Task: estimate the AMSET without the carriers' screening of phonons (r2SCAN's bands fitted to HSE06's, with spin-orbit coupling) result for KInSb4 (Fdd2) (temperature: 300, bands: hse06, carriers: electrons, doping: 19).
Answer: n-type Seebeck coefficient S (10¹⁹ cm⁻³, 300 K, AMSET) -170 uV/K, (S²σ)_max (n-type, T = 300 K, AMSET) 15.8 μW/(cm K²), peak n-type thermoelectric power factor S²σ at room temperature along the most favorable axis, from AMSET 23.4 μW/(cm K²), n-type power factor anisotropy at room temperature (AMSET, best-axis peak over worst-axis value at the same doping) 2.7 and ZT at optimal n-type doping (T = 300 K, assumed κ_L) 0.28